1. YTiRuAg [P4mm], constrained to the YScRuAg lattice: PBEsol resistivity ρ at 300 K 43 μΩ·cm